Calculated properties

Within DFT (r2SCAN), 99Ru Mössbauer spectroscopy of Ru₂Sr₆LiO₁₂ (space group C2/m) is found to have a Ru isomer shift δ (vs. Ru metal) of 0.17 mm/s, an electric quadrupole interaction parameter eQV_zz for ruthenium of -0.07 mm/s, a ruthenium electric field gradient (Vzz) of -0.95 ×10²¹ V/m² and an asymmetry parameter of the electric field gradient at Ru of 0.09.

the Pb₂SeTe(100) surface (space group Pmn2₁) (6.8 Å slab) was studied in DFT (PBEsol), where its γ_surf equals 0.46 J m-2.

Cs3RbAu2AsP (space group Pm) was studied in DFT (PBEsol), where its polycrystalline transverse sound velocity equals 1.047 km/s and its θD^el equals 108.5 K.

Ir3Pt (space group R-3m) was studied in vdW-DF3-opt2, where its crystallographic density Dx equals 21.99 g/cc, its energy above the convex hull of competing phases equals 18 meV/atom and its electronic density of states at the Fermi level N(EF) equals 1.27 per eV per atom.

Within DFT (r2SCAN), PmNdPr₂N₄ (space group P2/m) is found to have an energy offset between the first and second valence bands of 0.00 eV.

Mg₄LaGe₂ (space group P4₂/mnm) was studied in DFT (r2SCAN), where its ρ × λ (worst axis) equals 28.7 ×10⁻¹⁶ Ω m².

Within DFT (r2SCAN), Ti3Ru5P4 (space group Pm) is found to have an average interband dielectric loss factor ε″ over the 800–2500 nm band of 34.

Within r²SCAN+rVV10, Y2CI2 (space group P-3m1) is found to have a Pugh's ratio B/G of 1.68, a longitudinal wave speed cL of 3.56 km/s, a vt of 2.05 km/s, a Debye-averaged speed of sound of 2.28 km/s, a Debye temperature of 226 K and a κL,min of 0.47 W/(m K).

Cs3ReO4 (space group I-42m) was studied in DFT-LDA, where its frequency of the lowest Γ-point optical mode (negative values denote imaginary frequencies) equals 53.46 cm-1, its mean clamped-ion dielectric constant equals 3.757, its directionally averaged long-wavelength refractive index equals 1.938 and its double refraction (ne − no) equals -0.036.

Antimony at the selenium position (Sb_Se) (site 4 of 7) in Al₃Ga₅TeSe₇ (space group P3m1) (doped with 3.57% antimony) was studied in r²SCAN+D3(BJ)-ATM (remark: doubtful: the moment doesn't fit the electron count, so bands are partly filled on this k-mesh), where its total spin magnetic moment of the cell equals 0.870 Bohr magnetons and its largest local magnetic moment (spin contribution) equals 0.119 Bohr magnetons.

Within DFT (r2SCAN), B2 PdCa is found to have a high-frequency edge of the phonon DOS of 237 cm-1, a mean phonon frequency of 120 cm-1, a Debye temperature from the first moment of the phonon density of states of 231 K, a largest gap in the vibrational density of states (VDOS) of 19 cm-1, a zero-point energy (ZPE) of 22.4 meV/atom and a heat capacity per unit mass at constant volume and 298 K of 0.329 J/g·K.

the perovskite CdCsF₃(210) surface (terminated by half a layer of CsF over CdF₂, from the bulk band edges) was studied in hybrid DFT (HSE06), where its surface ionization potential equals 7.48 eV.

NdLiGeO₄ (space group Pbcn) (T = 300 K) was studied in DFT (r2SCAN), where its cubic-to-harmonic force ratio in percent at classical thermal displacements equals 16, its percentage of the inverse lifetime of heat-carrying phonons due to four-phonon collisions equals 3 and its percentage contribution of tunneling to thermal conductivity equals 10.

The (001) surface of BaMnB2O5 (space group P21/c) (ending in Mn over O) was studied in r²SCAN+U, where its outward displacement of the outermost Mn atoms relative to the slab centre equals -0.39 Å.

AgPd₂Y₅ (space group I4/mcm) was studied in DFT (r2SCAN), where its plasma energy equals 2.01 eV, its vF,rms equals 2.16 ×10⁵ m/s, its figure of merit ρ0λ equals 28.9 ×10⁻¹⁶ Ω m², its smallest principal plasma frequency equals 1.91 eV, its highest plasma frequency ωp in any direction equals 2.19 eV and its resistivity–mean free path product along the best axis equals 25.8 ×10⁻¹⁶ Ω m².

the CrB-type NiHf(010) surface (spin-unpolarized) was studied in DFT (r2SCAN), where its γ_surf equals 1.81 J m-2.

GaZnAg₂Pd₄ (space group P4/mmm) (lattice fixed to that of Pd₄Ag₂ZnHg) was studied in DFT (r2SCAN), where its density of states N(E) averaged over approximately EF ± 0.2 eV equals 0.282 states/eV per atom.

Within DFT (r2SCAN), Ni2RhZn (space group Cmmm) is found to have a DOS at the Fermi level of 0.87 per eV per atom.

Within DFT (r2SCAN), CuCoSr₂N (space group P4/mmm) is found to have a net spin moment of 0.00 μ_B/atom.

The (110) surface of TmAl2 (space group Fd-3m) (ending in half a plane of Al over TmAl) was studied in DFT (r2SCAN), where its outward displacement of the outermost Al atoms relative to the slab centre equals -0.17 Å.

Within PET-OMat-S (machine-learned potential), FeV₁₁ (space group Immm) is found to have a heat of formation of -0.06 eV per atom.

cubic pyrochlore Ta₂Ca₂O₇ was studied in DFT (r2SCAN), where its crystallographic density Dx equals 6.48 g/cc, its energy above the convex hull of competing phases equals 15 meV/atom and its cohesion energy equals 6.95 eV per atom.

Within optB88-vdW, La₃As₂Bi (space group P-3m1) is found to have a density of states N(E) averaged over approximately EF ± 0.2 eV of 0.203 states/eV per atom.

NdOBr (space group P4/nmm) was studied in DFT (r2SCAN), where its maximum polar LO phonon wavenumber equals 558 cm-1.

Within r²SCAN+rVV10, ZnBa₂AsP (space group Pmmn) is found to have a barium electric field gradient (Vzz) of 2.23 ×10²¹ V/m², an asymmetry parameter of the electric field gradient at Ba of 0.76, a magnitude of the Ba quadrupole coupling constant of 12.7 MHz, a highest Ba NQR frequency of 6.95 MHz, a zinc electric field gradient (Vzz) of 12.5 ×10²¹ V/m² and an asymmetry parameter of the electric field gradient at Zn of 0.10.

HgZnSe₂ (space group Cm) (uniaxial strain ε = +1% along [001]) was studied in Stillinger-Weber (force field), where its frequency of the lowest Γ-point optical mode (negative values denote imaginary frequencies) equals 51.33 cm-1.

In₂PrCl₅ (space group Pnma) was studied in r²SCAN+rVV10, where its per-axis rms displacement of Pr atoms from equilibrium at 298 K equals 0.122 Å, its per-axis rms displacement of In atoms from equilibrium at 298 K equals 0.194 Å and its per-axis rms displacement of Cl atoms from equilibrium at 298 K equals 0.154 Å.

Within hybrid DFT (HSE06), MoNbGe₂ (space group P3m1) is found to have a density of states N(E) averaged over approximately EF ± 0.2 eV of 0.410 states/eV per atom.

Within DFT (r2SCAN), PdRh₂Sc₄ (space group R-3m) is found to have a 3d orbital population per Sc atom (occupied states) of 1.8, a barycentre of the filled part of the Sc 3d band referenced to the Fermi energy of -2.09 eV, a 4d orbital population per Rh atom (occupied states) of 8.5, a barycentre of the filled part of the Rh 4d band referenced to the Fermi energy of -2.76 eV, a 4d orbital population per Pd atom (occupied states) of 9.3 and a barycentre of the filled part of the Pd 4d band referenced to the Fermi energy of -3.86 eV.

Within GW (G0W0 from r²SCAN), Mg₂CaS₃ (space group P-3m1) is found to have a calculated band gap of 4.89 eV.

Within r²SCAN shifted to the HSE06 gap, Rh₂LaO₆ (space group P-31m) is found to have a calculated onset–gap separation (E_onset − E_gap) of 0.07 eV, a lowest photon energy with direct absorption coefficient α_dir ≥ 10 μm⁻¹ of 0.61 eV, a direct-transition absorption coefficient α(589 nm) of 3.8 per μm and an ideal PCE at 0.5 μm absorber thickness (direct transitions only) of 15.2 %.

LiLaGe (space group P-62m) (no spin) was studied in DFT (r2SCAN), where its crystallographic density Dx equals 5.06 g/cc, its cohesion energy equals 3.91 eV per atom and its electronic density of states at the Fermi level N(EF) equals 0.017 per eV per atom.